DFT results

Mn6Al2BC [R-3m] | PET-OMat-S (machine-learned potential) | unit cell volume (hexagonal axes): 680.3 Å³ | number of formula units Z: 6
SrThN2 [R-3m] | r²SCAN | cell volume (hexagonal axes, 12 atoms): 219.5 Å³